Computed values

At the DFT-r2SCAN level, Cr$_2$Fe in #69 shows a total magnetic moment per formula unit of 0.00 μB. At the DFT-PBEsol level, Rb2CoSe2 in Ibam (remark: not the ground state) shows a total magnetic moment per formula unit of 3.00 μB.